## trigonal Cr2B5 (P-3m1)
r²SCAN results
average volume per atom: 8 Å^3/atom

## tetragonal Cd2Au2ScY (P4/mmm), SL with (m, n) = (1, 1)
OFR2 results
average volume per atom: 20 Å^3/atom

## tetragonal Cu2SrSe4 (I41/a), +2.4% (001) biaxial strain
optPBE-vdW results
average volume per atom: 26 Å^3/atom

## hexagonal Al3Au7 (P63mc), neutral gold monovacancy (VAu) (7-fold site), supercell of 40 atoms
SCAN+rVV10 results
density of states N(E) averaged over approximately EF ± 0.4 eV: 0.278 states/eV per atom

## tetragonal Pd2SrF11 (I4/mcm)
r²SCAN results
per-atom electron population of the occupied Pd(4d) states: 7.4
EF-referenced center of mass of the occupied Pd 4d partial DOS: -3.87 eV
per-atom electron population of the occupied F(2p) states: 5.5
EF-referenced center of mass of the occupied F 2p partial DOS: -2.46 eV

## orthorhombic BiIn3Ni2 (Fmm2)
r²SCAN results
theoretical bandgap: 0.0 eV

## cubic BaTeF6 (Fm-3m)
r²SCAN results
min. optical phonon freq. at Γ (imag. as negative): -55.03 cm^-1

## monoclinic ordered CuAlTe0.5S1.5 (C2), magnesium replacing aluminum (MgAl)
HSE06 results
E(-/0) - E_VBM: 0.11 eV
E_CBM - E(-/0): 2.27 eV

## trigonal La3Sb2Te (P-3m1), in the Y3Sb2Te lattice
r²SCAN results
ab-plane electron-phonon resistivity at 300 K: 18.43 μΩ·cm
c-axis electron-phonon resistivity at 300 K: 18.02 μΩ·cm
electron-phonon coupling constant λ: 0.196
300 K electron mean free path: 13.68 nm

## orthorhombic Ti2Pb3O7 (Cmc21)
HSE06+D3 results
heat of formation: -2.1 eV atom⁻¹

## K2CaThF8 (I-4m2)
r²SCAN results
average atomic basin volume of potassium from Bader analysis: 17.6 Å3
average atomic basin volume of calcium from Bader analysis: 12.2 Å3
average atomic basin volume of thorium from Bader analysis: 17.4 Å3
average atomic basin volume of fluorine from Bader analysis: 15.4 Å3

## stillwellite-type strontium borophosphate, for T = 300 K
r²SCAN results
median group velocity vg of the heat carriers in the most thermally resistive direction: 1.6 km/s
median relaxation time τ of the heat carriers in the most thermally resistive direction: 1.3 ps

## amorphous Zn0.65In0.22W0.07Si0.06O1.31
r2SCAN with HSE06's shift results
remark: a learned potential made the glass
refractive index at 633 nm: 2.043

## monoclinic Bi2Ba5O2 (C2/m), electron carriers
r2SCAN + SOC results
remark: The undoped crystal's own electrons and holes change the coefficient by 10 μV/K or more up to 10¹⁸ per cm³ at 900 K, and the second set's often at heavier doping and lower temperature too. Those values hang on the gap, and on giving electrons and holes the same relaxation time. r2SCAN usually makes a gap too narrow. HSE06 gives these bands a gap of 1.11 eV
(PF/τ)_max (300 K): 6.5 ×10¹⁰ W/(m K² s)
(PF/τ)_max (600 K): 20 ×10¹⁰ W/(m K² s)
(PF/τ)_max (900 K): 33 ×10¹⁰ W/(m K² s)

## film of Pd (001) on monoclinic tungsten trioxide-structured WO3 (001)
r2SCAN+rVV10 results
remark: this method failed a lab check: a work of adhesion's change between two substrates
ideal work of separation (W_sep): 0.71 J m-2
work of adhesion (limited to the metal's work of cohesion): 0.71 J m-2
θc: 131 °

## monoclinic WBa2O3F4 (Cc), oxygen self-interstitial (O(i))
r2SCAN with HSE06 band edges results
E(+/2+) - E_VBM: 1.12 eV
E_CBM - E(+/2+): 4.17 eV
E(0/+) - E_VBM: 1.55 eV
E_CBM - E(0/+): 3.75 eV
E(2-/0) - E_VBM: 3.59 eV
E_CBM - E(2-/0): 1.70 eV

## tetragonal NiNa5O2S (P4/mmm)
r2SCAN + SOC results
magnetocrystalline anisotropy K: 0.19 MJ/m³
MAE: 0.20 meV per magnetic atom

## SmPdZn (P-62m)
r²SCAN results
phonon energy at 50% accumulation of the 77 K electrical resistivity: 9.8 meV

## TlBeCrS3 (Cmcm)
r2SCAN shifted to the HSE06 gap results
long-wavelength index of refraction: 2.76
ε_inf: 7.61
refractive index at 589 nm: 3.20
birefringence Δn at long wavelengths: 0.089
refractive-index anisotropy at 589 nm: 0.222
direct absorption onset at α = 1 μm⁻¹: 2.18 eV

## monoclinic AsS2 (P21), vanadium replacing arsenic (site 3 of 4), 1 of 8 replaced
rVV10 results
substitutional energy: -0.9 eV

## tetragonal Sn2InLa (P4/mmm)
r²SCAN results
remark: metallic, and in good metals electrons carry most of the heat
Pugh ratio (K/G): 1.98
speed of longitudinal sound waves: 3.62 km/s
sound velocity vT (shear mode): 1.99 km/s
mean sound velocity vm: 2.22 km/s
θD: 219 K
minimal lattice thermal conductivity (k_min): 0.46 W/m-K

## alpha-bismuth ferrite
PBEsol+U results
remark: without LO-TO splitting
highest Γ-point phonon frequency: 620 cm^-1
experiment: highest zone-centre phonon 598.84 cm⁻¹ (R3c, E mode, highest Raman-active mode)

## WS2 (P-6m2), S vacancy, site 2g at 0 0 0.4, in the growth that favours it most
r2SCAN+rVV10 with HSE06 band edges results
remark: further charges may be stable
defect formation energy of the 0 charge state for EF at the valence band edge: 1.92 eV
defect formation energy of the -1 charge state for EF at the valence band edge: 3.24 eV

## MgMo2O2(PO4)2 (P1)
r2SCAN+U results
average atomic basin volume of magnesium from Bader analysis: 5.0 Å3
average atomic basin volume of molybdenum from Bader analysis: 11.3 Å3
average atomic basin volume of phosphorus from Bader analysis: 2.8 Å3
average atomic basin volume of oxygen from Bader analysis: 15.2 Å3